Computed values

At the r2SCAN+U level, Sr<sub>2</sub>FeRhO<sub>6</sub> (space group R-3) shows a S<sub>vib</sub> at 50 K of 15 J/(mol K), a S<sub>vib</sub> at 100 K of 59 J/(mol K), a S<sub>vib</sub> at 200 K of 151 J/(mol K), a S<sub>vib</sub> at 298 K of 226 J/(mol K), a S<sub>vib</sub> at 600 K of 382 J/(mol K) and a S<sub>vib</sub> at 1000 K of 505 J/(mol K).